Calculated properties

formula & symmetry & theory & remark & result \\
\hline
C15 HfZn2 & Fd-3m & BLYP & - & magnetic moment 0.56 μB per formula unit \\
RuCo$_7$ & Amm2, orthorhombic & GGA-PBE & another spin order may be lower & M$_{tot}$ per f.u. 11.08 μ_B \\